Calculated properties

SrMg2ZnSi (I4mm); r2SCAN meta-GGA; E_above_hull 13 meV/atom; E_coh per atom 2.59 eV atom⁻¹; electronic DOS g(E_F) 0.30 per eV per atom; unrenormalized Sommerfeld coefficient γ_0 3.55 mJ/(mol K²); crystallographic density D_x 3.30 g cm⁻³
NiPtTaO6 (P42nm); r2SCAN+U; E_above_hull 51 meV/atom; electronic DOS g(E_F) 0.30 per eV per atom; unrenormalized Sommerfeld coefficient γ_0 6.30 mJ/(mol K²); crystallographic density D_x 8.89 g cm⁻³; heat of formation with spin-orbit effects included -1.741 eV atom⁻¹
Y3ScPd12 (P4/mmm); r2SCAN meta-GGA; E_above_hull 3 meV/atom; E_coh per atom 4.98 eV atom⁻¹; electronic DOS g(E_F) 0.40 per eV per atom; unrenormalized Sommerfeld coefficient γ_0 15.2 mJ/(mol K²); crystallographic density D_x 9.81 g cm⁻³
RbAm(NH2)3 (C2/c); r2SCAN meta-GGA; E_above_hull 40 meV/atom; E_coh per atom 3.34 eV atom⁻¹; electronic DOS g(E_F) 0.09 per eV per atom; unrenormalized Sommerfeld coefficient γ_0 2.3 mJ/(mol K²); crystallographic density D_x 4.38 g cm⁻³; heat of formation with spin-orbit effects included -0.476 eV atom⁻¹
ZrTi2Sn (Cmcm); r2SCAN meta-GGA; E_above_hull 0.0 meV/atom; E_coh per atom 4.99 eV atom⁻¹; electronic DOS g(E_F) 0.52 per eV per atom; unrenormalized Sommerfeld coefficient γ_0 4.88 mJ/(mol K²); crystallographic density D_x 6.31 g cm⁻³; heat of formation with spin-orbit effects included -0.416 eV atom⁻¹
Zr3Pd2CuZn3 (P-62m); r2SCAN meta-GGA; E_above_hull 1 meV/atom; E_coh per atom 4.23 eV atom⁻¹; electronic DOS g(E_F) 0.64 per eV per atom; unrenormalized Sommerfeld coefficient γ_0 13.59 mJ/(mol K²); crystallographic density D_x 8.16 g cm⁻³
Y3PS2 (Immm); r2SCAN meta-GGA; E_above_hull 0.0 meV/atom; E_coh per atom 5.80 eV atom⁻¹; electronic DOS g(E_F) 0.35 per eV per atom; unrenormalized Sommerfeld coefficient γ_0 4.98 mJ/(mol K²); crystallographic density D_x 4.61 g cm⁻³
Ca8Ir2Sn (C2); r2SCAN meta-GGA; E_above_hull 89 meV/atom; E_coh per atom 3.46 eV atom⁻¹; electronic DOS g(E_F) 0.53 per eV per atom; unrenormalized Sommerfeld coefficient γ_0 13.6 mJ/(mol K²); crystallographic density D_x 3.95 g cm⁻³; heat of formation with spin-orbit effects included -0.339 eV atom⁻¹
In4GaBi (P4/mmm); r2SCAN meta-GGA; E_above_hull 113 meV/atom; E_coh per atom 2.37 eV atom⁻¹; electronic DOS g(E_F) 0.44 per eV per atom; unrenormalized Sommerfeld coefficient γ_0 6.24 mJ/(mol K²); crystallographic density D_x 7.81 g cm⁻³; heat of formation with spin-orbit effects included 0.077 eV atom⁻¹
VCo2Ni2 (C2/m); r2SCAN meta-GGA; E_above_hull 81 meV/atom; E_coh per atom 4.75 eV atom⁻¹; electronic DOS g(E_F) 0.95 per eV per atom; unrenormalized Sommerfeld coefficient γ_0 11.20 mJ/(mol K²); crystallographic density D_x 8.62 g cm⁻³
La2Pd4Zn3 (Cmce); r2SCAN meta-GGA; E_above_hull 6 meV/atom; E_coh per atom 3.92 eV atom⁻¹; electronic DOS g(E_F) 0.38 per eV per atom; unrenormalized Sommerfeld coefficient γ_0 8.01 mJ/(mol K²); crystallographic density D_x 8.78 g cm⁻³
Ba2Pt8As (Amm2); r2SCAN meta-GGA; E_above_hull 0.0 meV/atom; E_coh per atom 5.44 eV atom⁻¹; electronic DOS g(E_F) 0.46 per eV per atom; unrenormalized Sommerfeld coefficient γ_0 12.0 mJ/(mol K²); crystallographic density D_x 14.54 g cm⁻³; heat of formation with spin-orbit effects included -0.633 eV atom⁻¹
SrMn4O8 (R-3m); r2SCAN+U; E_above_hull 74 meV/atom; electronic DOS g(E_F) 0.34 per eV per atom; unrenormalized Sommerfeld coefficient γ_0 10.4 mJ/(mol K²); crystallographic density D_x 4.06 g cm⁻³
BaCd2F7 (I4/mmm); r2SCAN meta-GGA; E_above_hull 51 meV/atom; E_coh per atom 3.74 eV atom⁻¹; electronic DOS g(E_F) 0.85 per eV per atom; unrenormalized Sommerfeld coefficient γ_0 20.0 mJ/(mol K²); crystallographic density D_x 6.01 g cm⁻³
Y3NiSe2 (Immm); r2SCAN meta-GGA; E_above_hull 78 meV/atom; E_coh per atom 5.11 eV atom⁻¹; electronic DOS g(E_F) 0.47 per eV per atom; unrenormalized Sommerfeld coefficient γ_0 6.60 mJ/(mol K²); crystallographic density D_x 5.64 g cm⁻³
Sn3Ge2Te6 (R-3m); r2SCAN+rVV10; E_above_hull 24 meV/atom; E_coh per atom 3.21 eV atom⁻¹; electronic DOS g(E_F) 0.46 per eV per atom; unrenormalized Sommerfeld coefficient γ_0 12.0 mJ/(mol K²); crystallographic density D_x 6.38 g cm⁻³; heat of formation with spin-orbit effects included -0.160 eV atom⁻¹
Rb3La2PaS6 (C2/m); r2SCAN+rVV10; E_above_hull 33 meV/atom; E_coh per atom 5.04 eV atom⁻¹; electronic DOS g(E_F) 0.50 per eV per atom; unrenormalized Sommerfeld coefficient γ_0 14.3 mJ/(mol K²); crystallographic density D_x 4.51 g cm⁻³; heat of formation with spin-orbit effects included -2.014 eV atom⁻¹
Pd9PtSn2 (P4/mmm); r2SCAN meta-GGA; E_above_hull 23 meV/atom; E_coh per atom 4.42 eV atom⁻¹; electronic DOS g(E_F) 0.61 per eV per atom; unrenormalized Sommerfeld coefficient γ_0 17.2 mJ/(mol K²); crystallographic density D_x 12.29 g cm⁻³; heat of formation with spin-orbit effects included -0.326 eV atom⁻¹
Ca5CuGa4 (P4/mmm); r2SCAN meta-GGA; E_above_hull 86 meV/atom; E_coh per atom 2.94 eV atom⁻¹; electronic DOS g(E_F) 0.47 per eV per atom; unrenormalized Sommerfeld coefficient γ_0 11.1 mJ/(mol K²); crystallographic density D_x 3.78 g cm⁻³
Chevrel-phase YMo6S8; r2SCAN meta-GGA; E_above_hull 0.0 meV/atom; E_coh per atom 5.17 eV atom⁻¹; electronic DOS g(E_F) 0.37 per eV per atom; unrenormalized Sommerfeld coefficient γ_0 13.2 mJ/(mol K²); crystallographic density D_x 5.60 g cm⁻³
Ac4Cu3MnO12 (Im-3m); r2SCAN+U; E_above_hull 5 meV/atom; electronic DOS g(E_F) 0.08 per eV per atom; unrenormalized Sommerfeld coefficient γ_0 4.0 mJ/(mol K²); crystallographic density D_x 9.25 g cm⁻³; heat of formation with spin-orbit effects included -2.537 eV atom⁻¹
Fe6Ga2B (P-62m); r2SCAN meta-GGA; E_above_hull 21 meV/atom; E_coh per atom 4.57 eV atom⁻¹; electronic DOS g(E_F) 0.64 per eV per atom; unrenormalized Sommerfeld coefficient γ_0 13.50 mJ/(mol K²); crystallographic density D_x 7.73 g cm⁻³
CaMg4Sn2 (P42/mnm); r2SCAN meta-GGA; E_above_hull 54 meV/atom; E_coh per atom 2.54 eV atom⁻¹; electronic DOS g(E_F) 0.36 per eV per atom; unrenormalized Sommerfeld coefficient γ_0 6.02 mJ/(mol K²); crystallographic density D_x 3.51 g cm⁻³; heat of formation with spin-orbit effects included -0.337 eV atom⁻¹
Pt2CuGa3 (R-3c); r2SCAN meta-GGA; E_above_hull 62 meV/atom; E_coh per atom 4.45 eV atom⁻¹; electronic DOS g(E_F) 0.30 per eV per atom; unrenormalized Sommerfeld coefficient γ_0 4.26 mJ/(mol K²); crystallographic density D_x 11.1 g cm⁻³; heat of formation with spin-orbit effects included -0.472 eV atom⁻¹